Computed values

- HfSn2Se5Te (Cm): LDA (remark: doubtful: it includes the strain energy of another functional's geometry) formation energy -0.59 eV per atom
- FeRu3CoNi2 (Amm2): PBEsol (remark: doubtful) formation energy 0.12 eV per atom
- orthorhombic PNO₅ (Pmna): r2SCAN+rVV10 formation energy -1.11 eV per atom
- La2NiGa7 (P4mm): r2SCAN formation energy -0.64 eV per atom
- orthorhombic Ba₃Al₂P₄ (Pnma): r2SCAN+rVV10 formation energy -1.19 eV per atom
- GdVₓTi₁₋ₓO₃ (x = 0.875) (Pnma), chemically disordered alloy: r2SCAN+U formation energy -3.28 eV per atom
- ScInGe (Cmcm): PET-OMat-S (machine-learned potential) formation energy -0.40 eV per atom
- distorted-rutile NbO₂ (I4₁/a): rev-vdW-DF2 formation energy -2.71 eV per atom; vs lab value: formation enthalpy = -798.15 kJ/mol, or -2.7574 eV/atom (298 K)
- tetragonal Mn₂IrPd₂Cu (P-4m2): r2SCAN formation energy -0.23 eV per atom
- trigonal Ti₂Te₃ (P-31c): r2SCAN+rVV10 formation energy -0.87 eV per atom
- K2AgAuS2 (P-6m2), P-6m2 order with 50% unlike pairs: PBEsol formation energy -0.65 eV per atom
- tetragonal Ru₂MoAl (P4/mmm): r2SCAN formation energy -0.40 eV per atom
- rhombohedral SrAcAlTiO₆ (R3m): HSE06 formation energy -3.34 eV per atom
- monoclinic C₇H₄Br₂Se (P2₁/m): rVV10 formation energy 0.08 eV per atom
- tetragonal CrMn₂Rh (P4/mmm): r2SCAN formation energy -0.29 eV per atom
- AgSc3As2Te2 (P-4m2): PET-MAD-S 1.6 (machine-learned potential) formation energy -0.95 eV per atom
- Cd0.938Sn0.062S (P63mc), random alloy: r2SCAN+rVV10 formation energy -0.74 eV per atom
- orthorhombic Cs₄AsH (Pmmm): HSE06 formation energy 0.07 eV per atom
- BaNiCu (P21/m): r2SCAN+rVV10 formation energy 0.06 eV per atom
- Sr3Ir2O7 (I4/mmm): r2SCAN formation energy -1.99 eV per atom
- MgCd2Ti3Ru3Ir3 (Imm2): LAK (remark: doubtful: it includes the strain energy of another functional's geometry) formation energy -0.45 eV per atom
- rhombohedral TiNb₃O₆ (R-3): r2SCAN formation energy -2.80 eV per atom
- monoclinic Zn₂CoTeO₆ (C2/c): r2SCAN+U formation energy -1.49 eV per atom
- triclinic C₂₄H₁₆F₄I₂N₂ (P-1): r2SCAN+rVV10 formation energy -0.14 eV per atom
- tetragonal Hf₂N₂O (I4/mmm): SevenNet-l3i5+D3(BJ) (machine-learned potential) formation energy -2.27 eV per atom
- orthorhombic Sc₂HfCu₄Si₄ (Immm): r2SCAN formation energy -0.62 eV per atom
- rhombohedral Ti₈O₁₃ (R-3): r2SCAN formation energy -3.20 eV per atom
- tetragonal Co₂Ag₃Al₃ (P4/mmm): SOGGA (remark: doubtful: it includes the strain energy of another functional's geometry) formation energy -0.09 eV per atom
- hexagonal RbIBr₂ (P6₃/mmc): MACE-MPA-0 (machine-learned potential) formation energy -1.12 eV per atom
- monoclinic Y₂O₂(O₂) (P2₁/c): r2SCAN formation energy -3.21 eV per atom
- cubic NbZn (Fd-3m): r2SCAN formation energy -0.07 eV per atom
- tetragonal Ni₂Pd₃Au (P4/mmm): r2SCAN formation energy -0.01 eV per atom